Computed values

compound  space group  method  remark  result
orthorhombic digallium triselenide  -  r2SCAN  -  cell volume 252.7 Å³; number of formula units Z 2; volume per atom 25.27 Å³
CdHgS2 (cadmium mercury sulfide)  #8  LDA  -  cell volume 393.2 Å³; number of atoms in the cell 16
AuSiP  #160  PBE  -  cell volume (hexagonal axes) 186.2 Å³; number of atoms in the cell 9; volume per atom 20.69 Å³
Ba3Cu6Si2Ge  #12  r2SCAN  -  cell volume 515.8 Å³; number of formula units Z 2; volume per atom 21.49 Å³
Ba-Sr-Au compound Ba2SrAu  #123  r2SCAN+SOC  -  cell volume 181.2 Å³; number of atoms in the cell 4
Mg-Zr-Ga compound MgZrGa2  #123  r2SCAN  -  cell volume (Z = 1) 71.36 Å³
HfTi2B4 (hafnium titanium boride)  #71  r2SCAN  -  cell volume 144.5 Å³; number of formula units Z 2; volume per atom 10.32 Å³
LiLa2FeO6 (lithium lanthanum iron oxide)  #148  HSE06  not the ground state  cell volume (hexagonal axes, Z = 3) 335.5 Å³